DFT-r2SCAN gives BaCu₇Ga₆ [#72] a bulk modulus of 106 GPa.
r2SCAN+U gives orthorhombic lanthanum ferrite an elastic constant (C11) of 251 GPa, an elastic constant (C12) of 113 GPa, an elastic constant (C13) of 125 GPa, an elastic constant (C22) of 280 GPa, an elastic constant (C23) of 138 GPa and an elastic constant (C33) of 308 GPa.
DFT-r2SCAN predicts that SrAu₄Sn₆ [#121] has a field gradient Vzz (Sr) of 5.16 ×10²¹ V/m², a field gradient's asymmetry (Sr) of 0.00, a quadrupole coupling size (Sr) of 38.0 MHz and a highest NQR line (Sr) of 6.34 MHz.
r2SCAN+rVV10 gives TlScTe2 [R-3m] (at 300 K) a lattice thermal conductivity within one 100 nm grain (a) of 1.1 W/(m K), a lattice thermal conductivity within one 100 nm grain (b) of 1.1 W/(m K) and a lattice thermal conductivity within one 100 nm grain (c) of 0.67 W/(m K).